Simulation summary

## Pt2Cm5O12 (C2/m)
r2SCAN results
energy above the hull (EAH): 0.0 meV per atom
E_coh per atom: 5.99 eV atom⁻¹
electronic DOS g(E_F): 0.46 per eV per atom
unrenormalised electronic heat capacity coefficient: 1.31 ×10⁻⁴ k_B/K per atom
calculated density: 11.21 g/cm3
M_tot: 0.00 μB per formula unit

## In4Ru (Im-3m)
r2SCAN results
energy above the hull (EAH): 71 meV per atom
E_coh per atom: 3.30 eV atom⁻¹
electronic DOS g(E_F): 0.58 per eV per atom
unrenormalised electronic heat capacity coefficient: 6.80 mJ/(mol K²)
calculated density: 7.75 g/cm3

## ScCrNi4 (F-43m)
r2SCAN results
energy above the hull (EAH): 21 meV per atom
E_coh per atom: 4.61 eV atom⁻¹
electronic DOS g(E_F): 0.78 per eV per atom
unrenormalised electronic heat capacity coefficient: 10.98 mJ/(mol K²)
calculated density: 7.20 g/cm3

## MgMnGe (Pnma)
r2SCAN results
energy above the hull (EAH): 36 meV per atom
E_coh per atom: 3.21 eV atom⁻¹
electronic DOS g(E_F): 0.18 per eV per atom
unrenormalised electronic heat capacity coefficient: 1.29 mJ/(mol K²)
calculated density: 4.81 g/cm3

## CrCoTe2 (P2_1/c)
r2SCAN+rVV10 results
energy above the hull (EAH): 135 meV per atom
E_coh per atom: 3.62 eV atom⁻¹
electronic DOS g(E_F): 0.14 per eV per atom
unrenormalised electronic heat capacity coefficient: 1.36 mJ/(mol K²)
calculated density: 6.37 g/cm3
formation energy E_f calculated with spin–orbit coupling (SOC): -0.178 eV atom⁻¹

## GaPtPdBa (R3m)
r2SCAN results
energy above the hull (EAH): 42 meV per atom
E_coh per atom: 4.47 eV atom⁻¹
electronic DOS g(E_F): 0.44 per eV per atom
unrenormalised electronic heat capacity coefficient: 4.12 mJ/(mol K²)
calculated density: 8.95 g/cm3
formation energy E_f calculated with spin–orbit coupling (SOC): -0.781 eV atom⁻¹

## Os2Y2Ge2B (C2/m)
r2SCAN results
energy above the hull (EAH): 0.0 meV per atom
E_coh per atom: 6.21 eV atom⁻¹
electronic DOS g(E_F): 0.35 per eV per atom
unrenormalised electronic heat capacity coefficient: 5.74 mJ/(mol K²)
calculated density: 9.42 g/cm3
formation energy E_f calculated with spin–orbit coupling (SOC): -0.715 eV atom⁻¹

## Zr5Bi4 (I4/m)
r2SCAN+rVV10 results
energy above the hull (EAH): 89 meV per atom
E_coh per atom: 4.87 eV atom⁻¹
electronic DOS g(E_F): 0.77 per eV per atom
unrenormalised electronic heat capacity coefficient: 16.38 mJ/(mol K²)
calculated density: 8.84 g/cm3
formation energy E_f calculated with spin–orbit coupling (SOC): -0.389 eV atom⁻¹

## YGa2Al2 (I4/mmm)
r2SCAN results
energy above the hull (EAH): 27 meV per atom
E_coh per atom: 3.83 eV atom⁻¹
electronic DOS g(E_F): 0.41 per eV per atom
unrenormalised electronic heat capacity coefficient: 4.90 mJ/(mol K²)
calculated density: 4.98 g/cm3

## YBaSe2 (R-3m)
r2SCAN+rVV10 results
energy above the hull (EAH): 6 meV per atom
E_coh per atom: 5.21 eV atom⁻¹
electronic DOS g(E_F): 0.39 per eV per atom
unrenormalised electronic heat capacity coefficient: 3.68 mJ/(mol K²)
calculated density: 5.57 g/cm3

## Al5Zn (P4/mmm)
r2SCAN results
energy above the hull (EAH): 14 meV per atom
E_coh per atom: 3.22 eV atom⁻¹
electronic DOS g(E_F): 0.32 per eV per atom
unrenormalised electronic heat capacity coefficient: 4.50 mJ/(mol K²)
calculated density: 3.53 g/cm3

## PtPdZrSc (F-43m)
r2SCAN results
energy above the hull (EAH): 91 meV per atom
E_coh per atom: 5.84 eV atom⁻¹
electronic DOS g(E_F): 0.81 per eV per atom
unrenormalised electronic heat capacity coefficient: 7.60 mJ/(mol K²)
calculated density: 9.97 g/cm3
formation energy E_f calculated with spin–orbit coupling (SOC): -0.960 eV atom⁻¹